DFT results

DFT (r2SCAN) gives Cs$_3$TiS$_3$ [P$\bar{1}$] a unit cell volume of 499.5 Å³ and a number of atoms in the cell of 14.
DFT (PBE) gives Cs$_2$SCl$_4$ [P4/mmm] a unit cell volume (7 atoms) of 275.4 Å³ and a volume per atom of 39.34 Å³.
DFT (PBEsol) gives BeCd3S4 [I-42m] a unit cell volume of 343.7 Å³ and a number of atoms in the cell of 16.
optB88-vdW gives KAgHfF$_6$ [P312] a unit cell volume of 161.6 Å³ and a number of atoms in the cell of 9.
hybrid DFT (HSE06) gives Ca$_2$ZrTaO$_6$ [Fm$\bar{3}$m] a unit cell volume of 529.5 Å³, a number of atoms in the cell of 40 and a volume per atom of 13.24 Å³.
DFT (PBEsol) predicts that B2 AuCd [Pm$\bar{3}$m] has a unit cell volume (2 atoms) of 36.50 Å³.
r2SCAN+rVV10 predicts that SrMgPdGe$_2$ [F222] has a unit cell volume of 410.9 Å³ and a number of atoms in the cell of 20.
DFT (PBEsol) gives Ta$_2$V$_3$Al [R$\bar{3}$m] a unit cell volume (hexagonal axes, Z = 3) of 265.8 Å³.
DFT (r2SCAN) predicts that Mn$_3$Ga [I4/mmm] has a unit cell volume of 115.2 Å³ and a number of atoms in the cell of 8.
rSCAN gives W [Im-3m] a unit cell volume of 31.90 Å³ and a number of atoms in the cell of 2.
DFT (r2SCAN) predicts that CuAl [P6/mmm] has a unit cell volume of 89.28 Å³, a number of formula units Z of 3 and a volume per atom of 14.88 Å³.
vdW-DF-cx gives LuHTeSe [Pm] a unit cell volume (8 atoms) of 202.7 Å³ and a volume per atom of 25.34 Å³.